Simulation summary

Compound & Space group & Functional & Result \\
\hline
intermetallic MgYScPt$_2$ & F222, no. 22 & HSE12s & volume of the unit cell 416.7 Å³; number of atoms in the cell 20 \\
magnesium vanadium rhodium boride Mg$_2$VRh$_5$B$_2$ & P4/mbm, no. 127 & r²SCAN & unit-cell volume (Z = 2) 254.0 Å³ \\
potassium mercury gallium sulfide KHg$_4$Ga$_5$S$_{12}$ & P1, no. 1 & r²SCAN & cell volume 522.5 Å³; number of atoms in the cell 22 \\
LiSb$_3$O$_4$Br$_2$ & Amm2, no. 38 & HSE & unit-cell volume (20 atoms) 351.9 Å³ \\
BeTe & Fm-3m & r²SCAN & cell volume V 154.8 Å³; number of atoms in the cell 8 \\
TiTa & P-6m2 & GGA-PBE & volume of the conventional unit cell 36.03 Å³; number of atoms in the cell 2 \\
sodium calcium chromium fluoride NaCaCrF$_6$ & P-31c, no. 163 & r²SCAN+U & unit cell volume (18 atoms) 239.8 Å³; volume per atom 13.32 Å³ \\
strontium manganese tin oxide Sr$_3$MnSn$_2$O$_9$ & P-3m1, no. 164 & r²SCAN+U & conventional cell volume (Z = 1) 188.1 Å³ \\
barium zirconium vanadium oxide Ba$_4$Zr$_3$VO$_{12}$ & P4/mmm, no. 123 & PBE+U & volume of the conventional unit cell (Z = 1) 291.8 Å³ \\
Sn$_4$SSe$_2$Te & Pmmm, no. 47 & LDA & conventional cell volume 208.9 Å³; number of atoms in the cell 8; volume per atom 26.11 Å³ \\
intermetallic MoNi$_4$ & I4/m, no. 87 & HSE12 & cell volume 111.6 Å³; number of formula units Z 2 \\
BiFeO3 & R3m & GGA-PBEsol & volume of the conventional unit cell (hexagonal axes) 175.1 Å³; number of atoms in the cell 15 \\